1. VFe₄AlSi₂ (space group R3̄m): SevenNet-l3i5 (machine-learned potential) energy of formation -0.6 eV/atom
2. Zr3VSi4C8 (space group P1): TM (remark: doubtful: it includes the strain energy of another functional's geometry) energy of formation -0.1 eV/atom